[r²SCAN+rVV10] KTcO3 (space group Pm-3m, No. 221): total spin moment = 0.00 μB per formula unit
[GGA-PBE] Ta3Co (space group Pnma, No. 62): total spin moment = 0.00 μB per formula unit
[r²SCAN+rVV10] Al2Sn3N4 (space group P3m1, No. 156) (remark: the magnetic order is undecided): total spin moment = 0.02 μB per formula unit
[r²SCAN] RhCo4 (space group R-3m, No. 166) (remark: another spin order may be lower): total spin moment = 8.10 μB per formula unit
[GGA-PBEsol] Li2BeSi (space group P6_3/mmc, No. 194): total spin moment = 0.00 μB per formula unit
[r²SCAN+rVV10] TlScP2S7 (space group C2): total spin moment = 0.00 μB per formula unit
[GGA-PBE] Sr8LaRh (space group R-3m): total spin moment = 0.00 μB per formula unit
[r²SCAN] Co23B6 (space group Fm-3m, No. 225): total spin moment = 34.59 μB per formula unit
[GGA-PBEsol] MnGa3 (space group P4_2/mnm, No. 136) (remark: other calculations of this phase find no net moment): total spin moment = 0.99 μB per formula unit
[r²SCAN] LiCrTe2 (space group Pnnm): total spin moment = 3.05 μB per formula unit
[GGA-PBEsol] CaCo2Si4O12 (space group C2) (remark: other calculations of this phase find no net moment): total spin moment = 8.00 μB per formula unit
[GGA-PBE] KSmTe2 (space group R-3m, No. 166) (remark: 4f moments left out): total spin moment = 0.00 μB per formula unit
[GGA-PBEsol] CrGaNb2O8 (space group C2/m, No. 12) (remark: another spin order may be lower): total spin moment = 3.0 μB per formula unit
[r²SCAN+rVV10] Cs4La3PaS8 (space group R-3m, No. 166): total spin moment = 0.00 μB per formula unit
[r²SCAN] α-Rh2As: total spin moment = 0.00 μB per formula unit
[DFT-LDA] MnPdSi (space group P-62m) (remark: other calculations of this phase find no net moment): total spin moment = 2.95 μB per formula unit